Crystal & Symmetry & Functional & Result \\
\hline
Al$_{7}$PAs$_{5}$Sb & R3m, #160 & PBEsol & second-order elastic constant C$_{13}$ 37.25 GPa; second-order elastic constant C$_{33}$ 138.4 GPa; second-order elastic constant C$_{44}$ 33.38 GPa; Poisson's ratio ν$_{H}$ in the Hill approximation 0.270; empirically predicted hardness H$_{V}$ 5.776 GPa; polycrystalline longitudinal sound velocity 5.771 km s⁻¹ \\
Ag2SeI4 & I4/m & GFN1-xTB (tight binding) & second-order elastic constant C$_{13}$ 10.50 GPa; second-order elastic constant C$_{33}$ 36.94 GPa; second-order elastic constant C$_{44}$ 4.35 GPa; Poisson's ratio ν$_{H}$ in the Hill approximation 0.268; polycrystalline longitudinal sound velocity 1.959 km s⁻¹; v$_{t}$ (polycrystal) 1.103 km s⁻¹ \\